r2SCAN with HSE06 band edges gives a Si vacancy (V_Si) in wollastonite-1A (CaSiO₃) (Wyckoff 2i, x = 0.23, y = 0.55, z = 0.32, growth conditions giving the defect its lowest formation energy) (remark: further charges may be stable) a ΔHf (EF = E_VBM + Eg/2) of 4.88 eV.
r2SCAN+rVV10 and r2SCAN predicts that Tl₄O₃ [P2₁/m, #11] has a strongest IR peak position of 188 cm^-1, an integrated molar absorption coefficient of the strongest IR band of 1342 km/mol, an IR intensity summed over all modes of 6015 km/mol and a largest ωLO among the polar modes of 429 cm^-1.
r2SCAN meta-GGA gives LiAg4F5 [I4/m] a lowest zone-centre optic mode frequency (negative when imaginary) of -130.3 cm^-1.
r2SCAN meta-GGA gives Ni₈OSe₁₅ [P1, #1] a maximum atomic magnetic moment μ_max of 1.27 Bohr magnetons and a μ0M of 0.00 T.
r2SCAN meta-GGA predicts that Ca₂Ga₃Al₂ [C2/m, #12] has a C44 of 35.7 GPa, a C55 of 30.9 GPa, a C66 of 50.9 GPa, a C15 of -10.5 GPa, a C25 of -2.0 GPa and a C35 of -11.8 GPa.
r2SCAN meta-GGA predicts that Au₂AgAl [P4/mmm, #123] has a N(E) within ~0.2 eV of EF of 0.249 states/eV per atom, an average vF of 11.31 10⁵ m/s, a free-carrier plasma energy averaged over all directions of 7.814 eV, an intraband plasma frequency ωp (E ∥ ab) of 8.162 eV, an ωp ∥ c of 7.065 eV and a (ρλ)_avg over directions of 10.36 10⁻¹⁶ Ω m².
r2SCAN meta-GGA predicts that NbPt₄Pd₂ [C2/m, #12] has a lattice constant a of 8.846 Å, a lattice parameter b of 3.923 Å, a unit-cell edge length c of 6.258 Å, a ρ of 16.79 g/cm3, a mean nearest-neighbour (NN) spacing of 2.752 Å and a lattice angle β of the conventional cell of 98.36 °.
r2SCAN meta-GGA gives a neutral Pt vacancy (V_Pt) in tetragonal PtS (Pt-rich limit) a ΔEf without atomic relaxation of 2.64 eV and a change in net magnetisation of 0.0 Bohr magnetons.
r2SCAN+rVV10 gives Rb₃K₂CuAs₂ [R-3m, #166] a calculated bandgap energy of 1.20 eV.
DFT (PBEsol) gives AuIn2 [Fm-3m] (+1.5% uniaxial strain along [110]) (remark: without LO-TO splitting) a highest Γ-point phonon frequency of 122 cm^-1.
r2SCAN with HSE06 band edges gives antisite As on the Ga sublattice (As_Ga) in Ga₅As₃S₃ [Pmm2, #25] (position 1a, x/a = 0, y/b = 0, z/c = 0) (remark: further charges may be stable) a zero-phonon line (ZPL) for hole capture at q = 0 of 0.87 eV, a Franck–Condon shift for hole capture at charge 0 of 0.18 eV, a mean phonon energy ħω for hole capture at q = 0 of 26 meV, a HR factor S, lower limit (h⁺ capture, charge state 0) of 6.9, a classical hole capture barrier from the configuration coordinate diagram (initial charge 0) of 0.64 eV and an emission peak energy for radiative hole capture in charge state 0 of 0.69 eV.
r2SCAN meta-GGA predicts that amorphous Al62Y15Zr13La10 oxide (remark: a learned potential made the glass) has a static dielectric constant of 12.988.
r2SCAN meta-GGA predicts that Sc₄NiCu₃ [P4/mmm, #123] has a C11 of 153 GPa, a C12 of 72.9 GPa, a C13 of 77.2 GPa, a C33 of 146 GPa, a C44 of 48.2 GPa and a C66 of 47.8 GPa.
Meep, on r2SCAN with the gap of HSE06 predicts that Ca₃Zr₂O₇ [I4/mmm, #139] (gap: HSE06, wavelength: 190, period: 100, width: 30, height: 150) has an ER of the wire-grid polarizer (WGP) at 190 nm of 18.7 dB and a 190 nm transmittance as a wire-grid polarizer of 20 %.
r2SCAN meta-GGA gives a neutral Ir vacancy (V_Ir) in B19 WIr (Ir-rich limit) a ΔEf without atomic relaxation of 4.03 eV and a change in net magnetisation of 0.0 Bohr magnetons.
r2SCAN meta-GGA gives RhZn3 [I4/mmm] an electronic density of states at the Fermi level N(EF) of 0.33 per eV per atom.
r2SCAN meta-GGA gives Sr4Ca3Pt2 [C2/m] a number of 5d electrons per platinum atom in filled states of 9.6 and an EF-referenced center of mass of the occupied Pt 5d partial DOS of -2.92 eV.
r2SCAN meta-GGA predicts that Cs₃K₉B₂₄O₄₀Br₄ [Cm, #8] has a self-trapping energy EST of a hole of 0.57 eV and an ε_STH − ε_VBM of 2.06 eV.
r2SCAN+U and HSE06 gives CaCu3Fe2Sb2O12 [Pn-3] a static k value of 18.0.
r2SCAN+rVV10 predicts that non-crystalline Ge/Te-doped HfO2 (5 cation % Ge and 5 cation % Te) (remark: a learned potential made the glass; this method failed its lab check; its conductivities tend to be low) has a vibrational thermal conductivity at 600 K in the Allen–Feldman model of 0.962 W m⁻¹ K⁻¹.
r2SCAN meta-GGA predicts that Rh₄AuMg₃ [P4/mmm, #123] has a V/N of 15.0 Å3/atom.
r2SCAN+rVV10 predicts that Ba₈P₃N [C222, #21] has a ρ of 3.85 g/cm3.
r2SCAN meta-GGA gives MgSn [R-3m, #166] an optical dielectric constant (real part, 633 nm) of 8.7 and an Im(ε) at 633 nm of 21.
DFT (PBEsol) predicts that LaDyNi₄Ga₂ [P-6m2, #187] has a V/N of 16.7 Å3/atom.